Calculated properties

monoclinic KCuScF6 [C2] by r2SCAN+U → mean atoms-in-molecules (AIM) charge on K 0.92 e, mean atoms-in-molecules (AIM) charge on Cu 1.44 e, mean atoms-in-molecules (AIM) charge on Sc 2.24 e, mean atoms-in-molecules (AIM) charge on F -0.77 e
Tl2InCl5 [C2/c] by r2SCAN+rVV10 → mean atoms-in-molecules (AIM) charge on Tl 0.77 e, mean atoms-in-molecules (AIM) charge on In 1.75 e, mean atoms-in-molecules (AIM) charge on Cl -0.66 e
monoclinic Rb2KInBr6 [P2_1/c] by r2SCAN+rVV10 → mean atoms-in-molecules (AIM) charge on Rb 0.86 e, mean atoms-in-molecules (AIM) charge on K 0.83 e, mean atoms-in-molecules (AIM) charge on In 1.56 e, mean atoms-in-molecules (AIM) charge on Br -0.68 e
monoclinic CePtBr6 [C2/m] by r2SCAN+rVV10 → mean atoms-in-molecules (AIM) charge on Ce 2.01 e, mean atoms-in-molecules (AIM) charge on Pt 0.34 e, mean atoms-in-molecules (AIM) charge on Br -0.39 e
orthorhombic Sr2Rh5Ga4 [Fmmm] by r²SCAN → mean atoms-in-molecules (AIM) charge on Sr 1.42 e, mean atoms-in-molecules (AIM) charge on Rh -0.80 e, mean atoms-in-molecules (AIM) charge on Ga 0.29 e
hexagonal Ti5Sb3Se [P6_3/mcm] by r²SCAN → mean atoms-in-molecules (AIM) charge on Ti 1.16 e, mean atoms-in-molecules (AIM) charge on Sb -1.51 e, mean atoms-in-molecules (AIM) charge on Se -1.27 e
monoclinic Ba8Fe3N8 [C2/m] by r²SCAN → mean atoms-in-molecules (AIM) charge on Ba 1.32 e, mean atoms-in-molecules (AIM) charge on Fe 0.61 e, mean atoms-in-molecules (AIM) charge on N -1.55 e
cubic Zr3AgO [Pm-3m] by r²SCAN → mean atoms-in-molecules (AIM) charge on Zr 1.10 e, mean atoms-in-molecules (AIM) charge on Ag -1.69 e, mean atoms-in-molecules (AIM) charge on O -1.60 e
tetragonal La5SbTe4 [I4/mmm] by r2SCAN+rVV10 → mean atoms-in-molecules (AIM) charge on La 1.52 e, mean atoms-in-molecules (AIM) charge on Sb -1.70 e, mean atoms-in-molecules (AIM) charge on Te -1.47 e
orthorhombic Y5Pd2In4 [Pbam] by r²SCAN → mean atoms-in-molecules (AIM) charge on Y 1.54 e, mean atoms-in-molecules (AIM) charge on Pd -1.64 e, mean atoms-in-molecules (AIM) charge on In -1.11 e
cubic CaMgAg4 [F-43m] by r²SCAN → mean atoms-in-molecules (AIM) charge on Ca 1.38 e, mean atoms-in-molecules (AIM) charge on Mg 1.29 e, mean atoms-in-molecules (AIM) charge on Ag -0.67 e
monoclinic Sn3GeO5 [P2_1] by r²SCAN → mean atoms-in-molecules (AIM) charge on Sn 1.40 e, mean atoms-in-molecules (AIM) charge on Ge 2.44 e, mean atoms-in-molecules (AIM) charge on O -1.33 e
monoclinic Sc2Pd3Au2 [C2/m] by r²SCAN → mean atoms-in-molecules (AIM) charge on Sc 1.66 e, mean atoms-in-molecules (AIM) charge on Pd -0.55 e, mean atoms-in-molecules (AIM) charge on Au -0.84 e
monoclinic Mg2CrI6 [C2/m] by r2SCAN+U+rVV10 → mean atoms-in-molecules (AIM) charge on Mg 1.68 e, mean atoms-in-molecules (AIM) charge on Cr 1.12 e, mean atoms-in-molecules (AIM) charge on I -0.74 e
triclinic CsPO2S [P-1] by r2SCAN+rVV10 → mean atoms-in-molecules (AIM) charge on Cs 0.88 e, mean atoms-in-molecules (AIM) charge on P 3.37 e, mean atoms-in-molecules (AIM) charge on O -1.57 e, mean atoms-in-molecules (AIM) charge on S -1.10 e
triclinic C26H32Cd2N6O12 [P-1] by r2SCAN+rVV10 → mean atoms-in-molecules (AIM) charge on N -0.98 e, mean atoms-in-molecules (AIM) charge on H 0.21 e, mean atoms-in-molecules (AIM) charge on Cd 1.38 e, mean atoms-in-molecules (AIM) charge on C 0.44 e, mean atoms-in-molecules (AIM) charge on O -1.26 e
orthorhombic MgIrIn2 [Cmcm] by r²SCAN → mean atoms-in-molecules (AIM) charge on Mg 1.57 e, mean atoms-in-molecules (AIM) charge on Ir -2.00 e, mean atoms-in-molecules (AIM) charge on In 0.22 e
hexagonal TiAgSn [P6_3/mmc] by r²SCAN → mean atoms-in-molecules (AIM) charge on Ti 1.08 e, mean atoms-in-molecules (AIM) charge on Ag -0.66 e, mean atoms-in-molecules (AIM) charge on Sn -0.42 e
triclinic Ag2Zn2Mo3O12 [P1] by r²SCAN → mean atoms-in-molecules (AIM) charge on Ag 0.74 e, mean atoms-in-molecules (AIM) charge on Zn 1.47 e, mean atoms-in-molecules (AIM) charge on Mo 2.72 e, mean atoms-in-molecules (AIM) charge on O -1.05 e
tetragonal Ni14SiP [P4/mmm] by r²SCAN → mean atoms-in-molecules (AIM) charge on Ni 0.00 e, mean atoms-in-molecules (AIM) charge on Si 0.41 e, mean atoms-in-molecules (AIM) charge on P -0.37 e
orthorhombic TlSi3As3 [Pbam] by r2SCAN+rVV10 → mean atoms-in-molecules (AIM) charge on Tl 0.49 e, mean atoms-in-molecules (AIM) charge on Si 0.77 e, mean atoms-in-molecules (AIM) charge on As -0.94 e
Ti3MoGa4 [Pmn21] by r²SCAN → mean atoms-in-molecules (AIM) charge on Ti 1.07 e, mean atoms-in-molecules (AIM) charge on Mo -0.29 e, mean atoms-in-molecules (AIM) charge on Ga -0.73 e
Y3Bi2S [P-3m1] by r2SCAN+rVV10 → mean atoms-in-molecules (AIM) charge on Y 1.70 e, mean atoms-in-molecules (AIM) charge on Bi -1.70 e, mean atoms-in-molecules (AIM) charge on S -1.69 e
orthorhombic Sc2ZrRh3Si3 [Amm2] by r²SCAN → mean atoms-in-molecules (AIM) charge on Sc 1.59 e, mean atoms-in-molecules (AIM) charge on Zr 1.64 e, mean atoms-in-molecules (AIM) charge on Rh -1.05 e, mean atoms-in-molecules (AIM) charge on Si -0.56 e